Calculated properties

Al3Ga2N3As2 (space group C2) by DFT-r2SCAN -> mh* (harmonic average over directions) 1.992 m_0, mixing energy relative to Ga5N3As2 and Al5N3As2 in the C2 structure 36.24 meV per atom